crystal & space group & case & method & result \\
\hline
tetragonal BeO & P4₂/mnm & uniaxial [110] strain of +2%, laterally clamped & r2SCAN & E(ε) − E(0) 3.461 meV per atom; uniaxial stress σ (positive in tension) 7.717 GPa \\
orthorhombic Mg₂O₃Zn & Immm & under +3.6% shear between [010] and [100] & PET-MAD-S 1.6 (machine-learned potential) & E(ε) − E(0) 5.040 meV per atom; σ_shear 4.741 GPa \\
hexagonal Co₃V & P6₃/mmc & (0001) plane strained biaxially by -1.5% & PET-OMat-S (machine-learned potential) & E(ε) − E(0) 7.861 meV per atom; average of the two in-plane principal stresses (tension taken as positive) -7.975 GPa \\
monoclinic Br₂O₂Sr₂Zn & C2/m & (100) plane strained biaxially by -1% & r2SCAN & E(ε) − E(0) 0.945 meV per atom; average of the two in-plane principal stresses (tension taken as positive) -0.700 GPa \\
monoclinic S₄Se₂Sn₂Zr & C2/m & (001) plane strained biaxially by -1.5% & rev-vdW-DF2 & E(ε) − E(0) 4.664 meV per atom; average of the two in-plane principal stresses (tension taken as positive) -2.051 GPa \\
tetrarooseveltite (AsBiO₄) & - & under biaxial strain of -1.5% in the (110) plane, other dimensions fixed & r2SCAN & E(ε) − E(0) 6.014 meV per atom; average of the two in-plane principal stresses (tension taken as positive) -5.278 GPa \\
tetragonal Hg₂InLiS₂Se₂ & P-4 & (001) plane strained biaxially by +1% & PET-OMAD-S (machine-learned potential) & E(ε) − E(0) 0.647 meV per atom; average of the two in-plane principal stresses (tension taken as positive) 0.403 GPa \\
AlN₃Ti₄ MAX phase & - & under biaxial strain of +3% in the (10-10) plane, other dimensions fixed & HSE12s & E(ε) − E(0) 30.71 meV per atom; average of the two in-plane principal stresses (tension taken as positive) 14.38 GPa \\